DFT results

Compound  Symmetry  Functional  Remark  Result
NdCuSn3  I4mm, no. 107  HSE12  not the ground state  total magnetic moment 3.17 μB/formula unit
Mg2MnPN4  Fmm2  r2SCAN meta-GGA  -  total magnetic moment per formula unit 0.00 μB
sodium sulphite  P-3, no. 147  HSE06 hybrid DFT  -  total magnetic moment 0.00 μB/formula unit
SrY2Se4  P2/m, no. 10  r2SCAN+rVV10  -  net moment per formula unit 0.00 μB